Simulation summary

compound; symmetry; method; remark; ratio of the largest to the smallest principal lattice thermal conductivity at 300 K calculated with the HSE06 hybrid functional; κ_L along the lowest-κ_L direction (HSE06, 300 K) [W m-1 K-1]; average lattice thermal conductivity at 300 K from the Boltzmann transport equation (HSE06) [W m-1 K-1]
Eu2SiO4; P2_1/c; Boltzmann equation in the hybrid HSE06; without scattering by spins; 1.5; 1.19; 1.44